compound & symmetry & system & functional & remark & mean phonon thermal conductivity κph at 300 K calculated using r2SCAN with a Hubbard U correction [W/m·K] & r2SCAN+U BTE phonon thermal conductivity κph in the direction of poorest heat conduction at 300 K [W/m·K] & ratio of maximum to minimum directional lattice thermal conductivity at 300 K from the Boltzmann transport equation with r2SCAN+U \\
\hline
Ni(NO3)2 & Pa-3 & temperature: 300 & Boltzmann equation in r2SCAN+U & without scattering by spins & 2.08 & 2.08 & 1.00 \\